DFT results

According to SCAN, TaGa₂ (#191) has a volume of the conventional unit cell of 46.86 Å³, a number of formula units Z of 1 and a volume per atom of 15.62 Å³. According to PBEsol, ZrWN₂ (#164) has a unit cell volume of 43.41 Å³ and a number of atoms in the cell of 4.